monoclinic RbSe8V5 in C2/m, u: 3.9, j: 0.45, double counting: fixed, bands: pbesol, kelvin: 600
functional: PBEsol+DMFT at 600 K with U = 3.9 eV, J = 0.45 eV and a fixed double counting, paramagnetic
calculated paramagnetic-phase band gap from dynamical mean-field theory: 0.0 eV
effective mass enhancement from dynamical mean-field theory: 2.56
Sommerfeld constant per formula unit calculated within DMFT: 120.1 mJ/(mol K²)
largest screened local moment along one axis from paramagnetic DMFT: 1.29 μ_B
maximum instantaneous local moment along a single axis (DMFT): 2.093 μ_B

tetragonal Mg4NiPt5 in P4/mmm
functional: DFT (r2SCAN)
unscreened Drude plasma energy: 6.13 eV
lowest of the three principal unscreened plasma energies: 5.55 eV
quasi-static Q_LSPR (−ε1/ε2) at 633 nm: 0.50
percentage of solar radiation absorbed by an opaque slab: 33 %
daylight transmission at 10 nm thickness: 26 %
energy width ΔE of the hyperbolic window: 0.00 eV

monoclinic Sr2TiO4 (distrontium titanate) in P2_1/c
functional: DFT (r2SCAN)
root-mean-square displacement of Sr along one axis at 0 K: 0.041 Å
root-mean-square displacement of Ti along one axis at 0 K: 0.039 Å
root-mean-square displacement of O along one axis at 0 K: 0.064 Å

Y6BeSe5 in C2/m, (010) surface
functional: DFT (r2SCAN)
surface energy γ: 0.88 J/m2